Calculated properties

Formula  Space group  Method  Unscreened plasma energy of free electrons [eV]  Least unscreened plasma energy over polarisations [eV]  Lowest plasmon [eV]  Sunlight absorbed by an opaque piece [%]  Daylight through a 10 nm film [%]  Width of hyperbolic range [eV]
orthorhombic GaCa₃Si₃  Imm2  r2SCAN meta-GGA  2.93  1.65  13.30  58  40  0.30